formula & symmetry & system & functional & remark & result \\
\hline
ZnSn$_{2}$F$_{6}$ & P2$_{1}$/c, #14 & free holes & HSE06+SOC & - & S at carrier concentration 1e+18 cm⁻³ and T = 900 K 800 μV/K; S at carrier concentration 1e+19 cm⁻³ and T = 900 K 602 μV/K; S at carrier concentration 1e+20 cm⁻³ and T = 900 K 403 μV/K; S at carrier concentration 1e+21 cm⁻³ and T = 900 K 204 μV/K \\
LaIrPt & Imma & on the lattice of LaIrNi & r²SCAN+rVV10 & - & electronic density of states near the Fermi level (within about 0.2 eV) 0.579 states/eV per atom \\
MgZnSe$_{2}$ & Cm, #8 & Mg$_\text{i}$ defect, under the most favorable growth conditions for the defect & r²SCAN+rVV10 with HSE06 band edges & further charges may be stable & defect formation energy at mid-gap 1.47 eV \\
Ca4HfPtO8 & P2/m & -4.5% biaxial strain in the (010) plane & LDA & - & calculated E$_{g}$ (direct) 0.931 eV \\
Fm$\bar{3}$m Cu(110)/C2/c Bi$_{2}$Se$_{3}$O$_{10}$(100) interface & - & - & r²SCAN+rVV10 & - & shortest nearest-neighbor distance across the interface 1.97 angstrom; interface dipole -2.00 eV \\
Co$_{2}$Pd$_{6}$B & Fm$\bar{3}$m, #225 & double counting: fixed, bands: pbesol, kelvin: 600 & PBEsol+DMFT at 600 K with a fixed double counting & - & relative DMFT spectral weight of the magnetic ions at the poorer gap edge (taken as 0 for no gap or a gap set by a wide band) 0.00 % \\
BaEu$_{6}$H$_{2}$Si$_{3}$B$_{6}$O$_{26}$ & P6mm, #183 & - & r²SCAN & - & local magnetic moment on Eu 5.96 Bohr magnetons \\
InAs & P4$_{2}$/mnm, #136 & - & r²SCAN+rVV10 & - & ⟨q$_{Bader}$⟩(In) 0.85 e; ⟨q$_{Bader}$⟩(As) -0.85 e \\
Ca$_{2}$PdAu$_{3}$Zn$_{4}$ & P$\bar{4}$m2, #115 & - & r²SCAN & - & ε$_{2}$ at 3 eV excluding the intraband (Drude) term 5.9; ε$_{2}$ at 5 eV excluding the intraband (Drude) term 5.1 \\
Al/InP(110) Schottky contact & - & - & r²SCAN & - & interfacial energy σ 0.41 J/m² \\
AgCrP$_{2}$S$_{6}$ & P2/c, #13 & - & r²SCAN+rVV10 and PBEsol+U & - & static dielectric constant κ 11.7 \\
Mn5Ga6 & C2/m & - & r²SCAN & - & modulus of elasticity in shear 48 GPa; elastic modulus (E) 121 GPa \\
Mn$_{7}$Ru$_{6}$ & C2, #5 & - & r²SCAN & - & Mn 3d orbital occupancy per atom 5.7; centroid of the occupied Mn 3d PDOS (E$_{F}$ = 0) -3.11 eV; Ru 4d orbital occupancy per atom 7.3; centroid of the occupied Ru 4d PDOS (E$_{F}$ = 0) -2.75 eV \\
Cs$_{3}$SiF$_{7}$ & P4/mbm, #127 & - & r²SCAN & - & zz component of the Si electric-field-gradient tensor in its principal axis system -0.24 ×10²¹ V/m²; EFG asymmetry (Si) 0.50 \\
Hf$_{3}$Pt$_{4}$Sb$_{4}$ & I$\bar{4}$2m, #121 & - & HSE06 & - & calculated smallest direct gap 1.93 eV; calculated band gap including spin-orbit coupling 1.14 eV; calculated min. direct gap (incl. SOC) 1.79 eV \\
FrTlMnCl$_{4}$ & P2$_{1}$/m, #11 & - & HSE06 & - & calculated smallest direct gap 4.75 eV; calculated band gap including spin-orbit coupling 4.36 eV \\
BaLaCrO$_{4}$ & I4mm, #107 & - & r²SCAN+U & - & hull distance 6 meV atom⁻¹; mass density 6.59 g/cm^3 \\
K$_{2}$MnW$_{3}$O$_{12}$ & R$\bar{3}$m, #166 & - & r²SCAN+U shifted to the HSE06 gap & - & threshold energy for direct absorption of 1 per micrometer 3.17 eV; calculated absorption threshold measured from the band-gap energy 0.35 eV; threshold energy for direct absorption of 10 per micrometer 3.52 eV; α$_{dir}$(589 nm) 0.00 per μm; limiting efficiency of a 0.5-micrometre-thick solar cell based on the direct absorption spectrum 2.7 % \\
Zn$_{2}$SnSe$_{4}$ & I$\bar{4}$, #82 & Se$_\text{Zn}$ defect, Wyck. 2c, x/a = 0, y/b = 0.5, z/c = 0.25 & HSE06 & - & double acceptor level (-1/-2) above E$_{v}$ 1.61 eV; double acceptor level (-1/-2) below E$_{c}$ 0.16 eV \\
Y$_{2}$NiZnC & P4/mmm, #123 & - & r²SCAN & - & ε$_{2}$ at 3 eV excluding the intraband (Drude) term 8.7; ε$_{2}$ at 5 eV excluding the intraband (Drude) term 5.3 \\
Y$_{5}$In$_{2}$Ge & I4/mcm, #140 & - & r²SCAN & - & saturation magnetization 0.051 T; DOS spin polarization at E$_{F}$ 59 % \\
Y3ZnSn2 & Pnma & - & r²SCAN & - & ΔH$_{f}$ -0.74 eV atom⁻¹ \\
corundum Al$_{2}$O$_{3}$ & - & migration of the F$_\text{O}$–V$_\text{O}$ pair, triply positive & CCSD(T) embedded in RPA+ & The guest and the vacancy have formal charges of one sign, so they may repel, and be kept together only by the definition; this method missed its lab check & barrier to long-range migration in 3D 1.56 eV \\
P2$_{1}$ Te$_{2}$O$_{5}$(10$\bar{1}$)/Pn$\bar{3}$m SiC$_{2}$N$_{4}$(111) heterointerface & - & - & r²SCAN+rVV10 with HSE06 band edges & - & valence band discontinuity ΔE$_{v}$ (positive if higher in Te$_{2}$O$_{5}$) -1.10 eV; conduction band discontinuity ΔE$_{c}$ (positive if higher in Te$_{2}$O$_{5}$) -3.33 eV \\
2H-WSe$_{2}$ & P6$_{3}$/mmc, #194 & nearest-neighbor V$_\text{Se}$–N$_\text{Se}$ pair & r²SCAN & - & donor level (+1/0) above E$_{v}$ 0.35 eV; acceptor ionization energy (0/-1) 0.74 eV \\
NbAu2 & Immm & - & PBEsol & - & lowest zone-centre optic mode frequency (negative when imaginary) 85.94 1/cm \\
Pr3ReO8 & P21/c & - & r²SCAN & - & elastic stiffness C11 200 GPa; elastic stiffness C12 108 GPa; elastic stiffness C13 86.3 GPa; elastic stiffness C22 257 GPa; elastic stiffness C23 108 GPa; elastic stiffness C33 221 GPa \\
(111)-oriented LiCo$_{2}$Ge surface & Fm$\bar{3}$m, #225 & outermost layer a half-occupied layer of Li, subsurface Co & r²SCAN & - & surface energy γ 1.60 J/m² \\
BaGa$_{2}$Si$_{2}$O$_{8}$ & C2/c, #15 & Sn$_\text{Ga}$ defect, frac. coords [0.08, 0.12, 0.53], Wyckoff symbol 8f & DD-RSH-CAM & - & donor level (+1/0) above E$_{v}$ 6.23 eV; donor ionization energy (+1/0) 2.37 eV; acceptor ionization energy (0/-1) 6.50 eV; acceptor level (0/-1) below E$_{c}$ 2.10 eV \\
LaAuS$_{2}$ & Pc, #7 & - & r²SCAN+SOC & - & spin-orbit-induced spin splitting in the valence band 0.00 meV; k-linear spin-splitting coefficient of the valence band 0.06 eV Å; spin splitting of the conduction band 0.00 meV; coefficient α of the linear-in-k spin splitting in the conduction band 0.08 eV Å \\
Ba$_{3}$Lu$_{4}$O$_{9}$ & R3, #146 & F$_\text{O}$ defect, 9b site (0.0, 0.54, 0.58) & r²SCAN with HSE06 band edges & further charges may be stable & ZPL energy for hole capture by the 0 charge state 4.56 eV; E$_{rel}$ (h⁺ capture at q = 0) 0.73 eV; mean phonon energy of the q → q + 1 hole-capture transition with q = 0 40 meV; lower limit on the Huang–Rhys factor for hole capture by a center of charge 0 18.2; classical energy barrier for hole capture by multiphonon emission at charge 0 5.03 eV; peak emission energy E$_{em}$ for hole capture at charge 0 (if radiative) 3.83 eV \\
Bi$_{2}$MnGeS$_{6}$ & R3, #146 & - & r²SCAN & - & closest Ge–S contact distance 2.40 angstrom; closest Mn–S contact distance 2.47 angstrom; closest Bi–S contact distance 2.72 angstrom \\